Calculated properties

| Compound | Space group | Method | Result |
|---|---|---|---|
| Ba2Yb(BO3)2Cl | P21/m | r²SCAN | hole eff. mass (b direction) 3.0 m_0; hole mass 3° off the a-axis 7.7 m_0 |
| CsDyZnTe3 | Cmcm | r2SCAN+rVV10 | effective hole mass parallel to a 0.18 m_0; hole effective mass along the c axis 1.3 m_0; hole eff. mass (b direction) 2.4 m_0 |
| monoclinic AuSbOSe | P21 | r²SCAN | hole eff. mass (b direction) 0.82 m_0; mh* at 5° from [10−1] 0.86 m_0; valence-band hole effective mass at an angle of 20° to the reciprocal axis a* 6.1 m_0 |
| GaAsO4 | C2221 | r²SCAN | effective hole mass parallel to a 4.4 m_0; hole effective mass along the c axis 5.3 m_0; hole eff. mass (b direction) 12 m_0 |